Calculated properties

Al-doped 4H-SiC (10^20.7 cm⁻³) grown at 1500 °C with an anion share of 1 by VASP (PBEsol) -> log10 p (cm^-3) 20.70, log₁₀ of the charge carried by compensating defects in e per cm³ 17.83, supersaturation expressed as a chemical potential difference 0.556 eV